Computed values

monoclinic CuAl (No. 10)
functional: DFT (r2SCAN)
conventional cell volume: 79.06 Å³
number of formula units Z: 3

tetragonal Sc₄RuAg₃ (No. 123)
functional: PET-OMat-S (machine-learned potential)
conventional cell volume (8 atoms): 154.6 Å³

orthorhombic SnHfSe₄ (No. 65)
functional: PET-OMAD-S (machine-learned potential)
conventional cell volume (Z = 2): 314.5 Å³
volume per atom: 26.21 Å³

rhombohedral TiAl₄ (No. 166)
functional: DFT-PBE
conventional cell volume (hexagonal axes): 251.0 Å³
number of atoms in the cell: 15

MgZrIrRh (F-43m)
functional: SevenNet-l3i5 (machine-learned potential)
conventional cell volume (16 atoms): 266.2 Å³
volume per atom: 16.64 Å³

A15 trichromium silicide
functional: DFT-PBE
conventional cell volume: 91.77 Å³
number of atoms in the cell: 8

hexagonal HfNbC₂ (No. 187)
functional: MACE-MPA-0 (machine-learned potential)
conventional cell volume (Z = 2): 97.95 Å³

rhombohedral TaW₂Mo₂ (No. 166)
functional: PET-OMAD-S (machine-learned potential)
conventional cell volume (hexagonal axes): 238.4 Å³
number of atoms in the cell: 15

NiRh3 (P63/mmc)
functional: OFR2
conventional cell volume (Z = 2): 103.9 Å³
volume per atom: 12.99 Å³

tetragonal ferrous telluride (No. 129)
functional: rev-vdW-DF2
conventional cell volume (4 atoms): 84.80 Å³

monoclinic LaBiZnO₄ (No. 14)
functional: r2SCAN+rVV10
conventional cell volume: 408.0 Å³
number of formula units Z: 4

Ti2Ni-type Mg₂Pd
functional: DFT (r2SCAN)
conventional cell volume (96 atoms): 1740 Å³

monoclinic Cu₂GaAlO₄ (No. 7)
functional: SevenNet-0 (machine-learned potential)
conventional cell volume (16 atoms): 190.3 Å³

Sn (Pm-3m)
functional: DFT-PBE
conventional cell volume: 29.53 Å³
number of atoms in the cell: 1

orthorhombic CoNiRu₂Cu₃ (No. 44)
functional: DFT-PBEsol
conventional cell volume (Z = 2): 163.9 Å³

hexagonal CsKPdSi₂ (No. 187)
functional: DFT-PBEsol
conventional cell volume: 198.3 Å³
number of formula units Z: 1
volume per atom: 39.66 Å³